crystal, space group, case, functional, surface EA [eV]
Hf4SnSe9Te, Cm, "isolated sheet, 1L nanosheet", HSE06+D3, 5.15